DFT results

Task: estimate the r2SCAN+rVV10 result for monoclinic Ag5In2Cl12 (space group C2/m).
Answer: average volume per atom 24 Å³/atom